Crystal	Symmetry	Theory	Remark	Calculated exciton binding energy included in the optical gap [eV]
CdGaAlS4	I-4	the Wannier-Mott model (on r2SCAN's masses and permittivity)	by the Wannier-Mott model	0.10